Compound; Symmetry; Theory; Result
Ba3Ho2Cu2PtO10; C2/m; r2SCAN; "unit cell volume (Z = 2) 513.4 Å³; volume per atom 14.26 Å³"
Ta1 Ti1 W2; Pmmm; PET-MAD-S 1.6 (machine-learned potential); "unit cell volume 65.89 Å³; number of formula units Z 1"
O4 V1 Zr1; P2/c; r2SCAN; "unit cell volume 124.8 Å³; number of atoms in the cell 12"
Mg1 O4 S1; Cmcm; PBEsol; "unit cell volume (Z = 4) 265.1 Å³; volume per atom 11.05 Å³"